Computed values

When Na2CaNpSe4 (No. 10) is calculated with r²SCAN+rVV10, the cohesive energy is 4.27 eV/atom, the crystal density is 5.16 g/cm^3 and the SOC-corrected formation energy is -1.741 eV/atom.

We ran r²SCAN+rVV10 on Na3USb3Se8 (No. 166) and found that its cohesive energy is 3.50 eV/atom, its crystal density is 5.32 g/cm^3 and its SOC-corrected formation energy is -0.866 eV/atom.

We ran r²SCAN+rVV10 on Ba2CuGe (R3m) and found that its cohesive energy is 3.56 eV/atom and its crystal density is 4.55 g/cm^3.

When KNaNpSe3 (P21/m) is calculated with r²SCAN+rVV10, the cohesive energy is 4.06 eV/atom, the crystal density is 5.28 g/cm^3 and the SOC-corrected formation energy is -1.546 eV/atom.

We ran r2SCAN on Na2MnNpSe4 (No. 10) and found that its cohesive energy is 3.90 eV/atom, its crystal density is 5.56 g/cm^3 and its SOC-corrected formation energy is -1.408 eV/atom.

When InNpI6 (No. 5) is calculated with r²SCAN+rVV10, the cohesive energy is 3.02 eV/atom, the crystal density is 5.46 g/cm^3 and the SOC-corrected formation energy is -0.941 eV/atom.

When NpI4 (C2/c) is calculated with r²SCAN+rVV10, the cohesive energy is 3.23 eV/atom, the crystal density is 5.65 g/cm^3 and the SOC-corrected formation energy is -1.076 eV/atom.

We ran r2SCAN on SrNp2N4 (No. 63) and found that its cohesive energy is 5.63 eV/atom, its crystal density is 9.52 g/cm^3 and its SOC-corrected formation energy is -1.416 eV/atom.